Simulation summary

With r2SCAN, we obtain for Ga5MnV [Cmmm] an E above hull of 27 meV atom⁻¹, a cohesive energy per atom of 3.37 eV per atom, an electronic density of states at the Fermi level N(E_F) of 0.25 per eV per atom, a bare Sommerfeld coefficient of 4.06 mJ/(mol K²) and a mass density of 7.19 g/cm3.
With r2SCAN, we obtain for In6PtRhBa2 [Immm] an E above hull of 123 meV atom⁻¹, a cohesive energy per atom of 3.49 eV per atom, an electronic density of states at the Fermi level N(E_F) of 0.34 per eV per atom, a bare Sommerfeld coefficient of 8.1 mJ/(mol K²), a mass density of 7.42 g/cm3 and an E_form (SOC) of -0.525 eV per atom.
With r2SCAN, we obtain for MoRh2O6 [P4_2/mnm] an E above hull of 0.0 meV atom⁻¹, a cohesive energy per atom of 5.16 eV per atom, an electronic density of states at the Fermi level N(E_F) of 0.27 per eV per atom, a bare Sommerfeld coefficient of 5.76 mJ/(mol K²) and a mass density of 6.85 g/cm3.
Calculations on AgPd3Ca4 [Pmm2] with r2SCAN yield an E above hull of 6 meV atom⁻¹, a cohesive energy per atom of 3.53 eV per atom, an electronic density of states at the Fermi level N(E_F) of 0.34 per eV per atom, a bare Sommerfeld coefficient of 6.32 mJ/(mol K²) and a mass density of 5.07 g/cm3.
Calculations on ZnAu6Cu2 [C2/m] with r2SCAN yield an E above hull of 13 meV atom⁻¹, a cohesive energy per atom of 3.39 eV per atom, an electronic density of states at the Fermi level N(E_F) of 0.24 per eV per atom, a bare Sommerfeld coefficient of 5.22 mJ/(mol K²), a mass density of 15.98 g/cm3 and an E_form (SOC) of -0.091 eV per atom.
Calculations on MgY3 [P4/mmm] with r2SCAN yield an E above hull of 31 meV atom⁻¹, a cohesive energy per atom of 3.54 eV per atom, an electronic density of states at the Fermi level N(E_F) of 0.99 per eV per atom, a bare Sommerfeld coefficient of 9.32 mJ/(mol K²) and a mass density of 3.92 g/cm3.
Calculations on LaNiRhSbAs [P4/nmm] with r2SCAN yield an E above hull of 0.0 meV atom⁻¹, a cohesive energy per atom of 4.84 eV per atom, an electronic density of states at the Fermi level N(E_F) of 0.32 per eV per atom, a bare Sommerfeld coefficient of 3.80 mJ/(mol K²), a mass density of 8.54 g/cm3 and an E_form (SOC) of -0.951 eV per atom.
Calculations on Al4In3MgBa2 [P-4m2] with r2SCAN yield an E above hull of 46 meV atom⁻¹, a cohesive energy per atom of 3.08 eV per atom, an electronic density of states at the Fermi level N(E_F) of 0.26 per eV per atom, a bare Sommerfeld coefficient of 6.0 mJ/(mol K²) and a mass density of 4.70 g/cm3.
With r2SCAN, we obtain for Y4Se3S [Pm-3m] an E above hull of 31 meV atom⁻¹, a cohesive energy per atom of 5.43 eV per atom, an electronic density of states at the Fermi level N(E_F) of 0.49 per eV per atom, a bare Sommerfeld coefficient of 9.20 mJ/(mol K²) and a mass density of 5.58 g/cm3.
Calculations on In7Zr3 [C2/m] with r2SCAN yield an E above hull of 13 meV atom⁻¹, a cohesive energy per atom of 3.75 eV per atom, an electronic density of states at the Fermi level N(E_F) of 0.44 per eV per atom, a bare Sommerfeld coefficient of 10.3 mJ/(mol K²) and a mass density of 8.05 g/cm3.
Calculations on Sc2PtGe2 [P4/mbm] with r2SCAN yield an E above hull of 32 meV atom⁻¹, a cohesive energy per atom of 5.31 eV per atom, an electronic density of states at the Fermi level N(E_F) of 0.40 per eV per atom, a bare Sommerfeld coefficient of 4.70 mJ/(mol K²), a mass density of 8.09 g/cm3 and an E_form (SOC) of -1.008 eV per atom.
Calculations on Al2AuSc3 [P4/mmm] with r2SCAN yield an E above hull of 37 meV atom⁻¹, a cohesive energy per atom of 4.37 eV per atom, an electronic density of states at the Fermi level N(E_F) of 0.56 per eV per atom, a bare Sommerfeld coefficient of 7.92 mJ/(mol K²), a mass density of 5.52 g/cm3 and an E_form (SOC) of -0.600 eV per atom.
Calculations on Ag2PtMg8 [C2/m] with r2SCAN yield an E above hull of 39 meV atom⁻¹, a cohesive energy per atom of 2.56 eV per atom, an electronic density of states at the Fermi level N(E_F) of 0.33 per eV per atom, a bare Sommerfeld coefficient of 8.5 mJ/(mol K²), a mass density of 4.67 g/cm3 and an E_form (SOC) of -0.272 eV per atom.
With r2SCAN, we obtain for Rh4MnY2P3 [P-4m2] an E above hull of 44 meV atom⁻¹, a cohesive energy per atom of 5.46 eV per atom, an electronic density of states at the Fermi level N(E_F) of 0.47 per eV per atom, a bare Sommerfeld coefficient of 11.2 mJ/(mol K²) and a mass density of 7.63 g/cm3.
With r2SCAN, we obtain for Pt6CoCr [P4/mmm] an E above hull of 1 meV atom⁻¹, a cohesive energy per atom of 5.52 eV per atom, an electronic density of states at the Fermi level N(E_F) of 1.20 per eV per atom, a bare Sommerfeld coefficient of 22.64 mJ/(mol K²), a mass density of 18.16 g/cm3 and an E_form (SOC) of -0.215 eV per atom.
With r2SCAN, we obtain for SnPd2Li [Fm-3m] an E above hull of 0.0 meV atom⁻¹, a cohesive energy per atom of 3.90 eV per atom, an electronic density of states at the Fermi level N(E_F) of 0.37 per eV per atom, a bare Sommerfeld coefficient of 3.52 mJ/(mol K²), a mass density of 9.02 g/cm3 and an E_form (SOC) of -0.637 eV per atom.